Compound, Space group, Method, Remark, Result
monoclinic SrMg2Ga2N4 (strontium magnesium gallium nitride), No. 12, DFT (r2SCAN), -, volume of the unit cell (Z = 2) 232.4 Å³
AlB2-type HfB2, P6/mmm, rev-vdW-DF2, -, volume of the unit cell 29.59 Å³; number of formula units Z 1
monoclinic C7H4Cl2O, No. 14, r2SCAN+rVV10, -, volume of the unit cell 652.4 Å³; number of formula units Z 4
cubic intermetallic Y4RuIn, No. 216, DFT (r2SCAN), -, volume of the unit cell (Z = 16) 2544 Å³; volume per atom 26.50 Å³
Ga2TeS5, P1, DFT-PBEsol, doubtful: two programs disagree under PBEsol, volume of the unit cell (8 atoms) 203.7 Å³
tetragonal Lu(BF4)F2, No. 111, DFT (r2SCAN), -, volume of the unit cell (Z = 1) 110.0 Å³; volume per atom 13.75 Å³
NaFe(SO4)F, C2/c, DFT (r2SCAN), -, volume of the unit cell (Z = 4) 379.2 Å³
Cs3CuMoSeS4, P21/m, r2SCAN+rVV10, -, volume of the unit cell 687.6 Å³; number of formula units Z 2
tetragonal NdOI, No. 129, PBE+D3(BJ), -, volume of the unit cell 145.7 Å³; number of formula units Z 2
cubic intermetallic Mg2ScZn, No. 216, vdW-DF3-opt2, -, volume of the unit cell 308.3 Å³; number of formula units Z 4
cubic NaLaW2O6 (sodium lanthanum tungsten oxide), No. 225, DFT (r2SCAN), -, volume of the unit cell (40 atoms) 491.2 Å³; volume per atom 12.28 Å³
alpha-quartz-type gallium(III) arsenate, -, r2SCANh, -, volume of the unit cell (Z = 3) 247.1 Å³